According to PBE+D3(BJ), VPtSe4 (P2/m) has a cell volume V of 120.2 Å³, a number of atoms in the cell of 6 and a volume per atom of 20.04 Å³. At the SevenNet-l3i5 (machine-learned potential) level, orthorhombic LaCuO₃ (Pbcm) shows a conventional cell volume of 283.1 Å³ and a number of formula units Z of 4. According to PET-OMat-S (machine-learned potential), cubic Laves phase SrRh₂ has a cell volume V of 467.6 Å³ and a number of formula units Z of 8. At the DFT (PBEsol) level, Ca2SnPI3 (P4/mmm) shows a unit cell volume (7 atoms) of 229.0 Å³. According to MACE-MPA-0 (machine-learned potential), Ba2PbHf3O9 (P4/mmm) has a cell volume (15 atoms) of 220.6 Å³. According to r2SCAN+rVV10, YAl2Ge2 (P-3m1) has a unit cell volume (5 atoms) of 102.5 Å³ and a volume per atom of 20.50 Å³. According to SevenNet-l3i5 (machine-learned potential), orthorhombic Co₂₁Ni₂Pt (Immm) has a volume of the conventional unit cell of 532.1 Å³, a number of formula units Z of 2 and a volume per atom of 11.08 Å³. According to r2SCAN meta-GGA, TiAuAl (F-43m) has a cell volume (Z = 4) of 223.5 Å³. According to r2SCAN meta-GGA, cubic PdSn₂ (Fm3̄m) has a cell volume of 272.8 Å³ and a number of atoms in the cell of 12. At the r2SCAN meta-GGA level, hexagonal ScMo₂GaB₄ (P6̄m2) shows a cell volume of 87.12 Å³ and a number of formula units Z of 1. At the PET-MAD-S 1.6 (machine-learned potential) level, Pb5SSe2Te2 (Imm2) shows a unit-cell volume (20 atoms) of 625.4 Å³. According to DFT (PBE), rhombohedral PbSnSSe (R3m) has a unit cell volume (hexagonal axes, Z = 3) of 336.7 Å³. According to DFT (PBE), orthorhombic SiC₇ (Amm2) has a unit cell volume (16 atoms) of 111.0 Å³. At the r2SCAN+SOC level, monoclinic BaLaTe₂ (C2/m) shows a unit-cell volume of 306.7 Å³ and a number of atoms in the cell of 8. According to r2SCAN+D3(BJ), Y3CuZnAg (I4/mmm) has a unit cell volume of 527.3 Å³, a number of atoms in the cell of 24 and a volume per atom of 21.97 Å³. According to r2SCAN+rVV10, ilmenite-type MnSnO₃ (R3̄) (remark: not the ground state) has a unit cell volume (hexagonal axes, 30 atoms) of 357.5 Å³ and a volume per atom of 11.92 Å³. At the AM05 level, tetragonal PbTe₂ (I4/mcm) shows a cell volume V of 396.8 Å³ and a number of formula units Z of 4. According to mBEEF, cubic Y₂PtCd (Fm3̄m) has a unit cell volume of 370.5 Å³ and a number of formula units Z of 4. At the r2SCAN meta-GGA level, orthorhombic Ga₂SiSe (Fdd2) shows a unit cell volume (32 atoms) of 740.2 Å³. According to r2SCAN meta-GGA, YbRh2Ge2 (I4/mmm) has a unit cell volume of 175.0 Å³, a number of atoms in the cell of 10 and a volume per atom of 17.50 Å³. According to MS-B86bl, cubic TiMn₄In (F4̄3m) (remark: doubtful) has a conventional cell volume (24 atoms) of 394.1 Å³. According to HSE06 hybrid DFT, Li12PtMo5O24 (P1) has a unit cell volume (Z = 1) of 559.9 Å³ and a volume per atom of 13.33 Å³. According to r2SCAN meta-GGA, tetragonal LiZrON (P4/mmm) has a unit cell volume of 42.20 Å³ and a number of formula units Z of 1. At the r2SCAN meta-GGA level, tetragonal TlCuMnS₂ (I4̄m2) shows a unit cell volume of 205.9 Å³ and a number of atoms in the cell of 10. At the DFT (PBEsol) level, monoclinic Nb₂S₅ (C2/m) shows a unit cell volume of 2580 Å³ and a number of formula units Z of 16. At the CHGNet 0.3.0 (machine-learned potential) level, rhombohedral Pb₂TeS (R3̄m) shows a unit cell volume (hexagonal axes) of 372.5 Å³, a number of formula units Z of 3 and a volume per atom of 31.04 Å³. At the PET-OMat-S (machine-learned potential) level, monoclinic Hf₅Ti₃Ta₆ (Pm) shows a volume of the conventional unit cell of 272.9 Å³, a number of atoms in the cell of 14 and a volume per atom of 19.49 Å³. At the r2SCAN meta-GGA level, monoclinic Ba₃As₂S₈ (C2/c) shows a cell volume V (52 atoms) of 1436 Å³. At the r2SCAN meta-GGA level, orthorhombic TiGeSi (Cmcm) shows a conventional cell volume (Z = 4) of 181.7 Å³. At the rVV10 level, monoclinic C₁₄Cl₈S₂ (P2₁/c) shows a cell volume V of 814.1 Å³ and a number of atoms in the cell of 48. At the MACE-MPA-0 (machine-learned potential) level, tetragonal Ca₃Hg₂Ga (P4/mmm) shows a cell volume of 159.4 Å³, a number of formula units Z of 1 and a volume per atom of 26.57 Å³. At the DFT (PBE) level, orthorhombic TaMo (Cmmm) shows a conventional cell volume (Z = 2) of 67.65 Å³.